DFT results

At the r2SCAN+rVV10 level, orthorhombic InS in Pnnm shows a volume of the conventional unit cell (8 atoms) of 189.4 Å³ and a volume per atom of 23.68 Å³. According to r²SCAN, Ga₄Ni₂LuDy in Amm2 (remark: not the ground state) has a volume of the conventional unit cell (Z = 2) of 267.3 Å³. According to MACE-MPA-0 (machine-learned potential), RbIrBiO6 in P312 has a volume of the conventional unit cell (Z = 1) of 174.0 Å³. According to SevenNet-0 (machine-learned potential), Sn₂GeC in I4̄2d has a volume of the conventional unit cell (16 atoms) of 351.6 Å³ and a volume per atom of 21.97 Å³. According to SOGGA11, SnW₂P in P4mm has a volume of the conventional unit cell of 68.39 Å³, a number of formula units Z of 1 and a volume per atom of 17.10 Å³. At the rev-vdW-DF2 level, In₂TeS₄ in C2/m shows a volume of the conventional unit cell (14 atoms) of 361.4 Å³ and a volume per atom of 25.81 Å³. At the r²SCAN level, wurtzite SiGe shows a volume of the conventional unit cell (4 atoms) of 85.13 Å³. At the WC level, cubic perovskite MgCsF₃ shows a volume of the conventional unit cell of 73.47 Å³ and a number of formula units Z of 1. According to BEEF-vdW, SrCsH₂F in P4/mmm has a volume of the conventional unit cell (Z = 1) of 119.0 Å³ and a volume per atom of 23.80 Å³. According to LDA, SnGa₄Se₇ in Pc has a volume of the conventional unit cell of 602.6 Å³ and a number of formula units Z of 2. At the PET-MAD-S 1.6 (machine-learned potential) level, Ruddlesden-Popper Ba2SnO4 in I4/mmm shows a volume of the conventional unit cell (Z = 2) of 230.2 Å³ and a volume per atom of 16.44 Å³. According to PBEsol, WIrO₄ in I4₁md has a volume of the conventional unit cell of 264.2 Å³ and a number of formula units Z of 4. At the HSE06 level, CuZnCdInS4 in I-4 shows a volume of the conventional unit cell of 350.9 Å³, a number of formula units Z of 2 and a volume per atom of 21.93 Å³. At the r²SCAN level, Sc₅PS₄ in Immm shows a volume of the conventional unit cell of 358.0 Å³ and a number of formula units Z of 2. At the r²SCAN level, Be₂RuTi in Fm3̄m shows a volume of the conventional unit cell (Z = 4) of 181.3 Å³ and a volume per atom of 11.33 Å³. At the GFN1-xTB (tight binding) level, h-BN shows a volume of the conventional unit cell of 37.26 Å³, a number of atoms in the cell of 4 and a volume per atom of 9.314 Å³.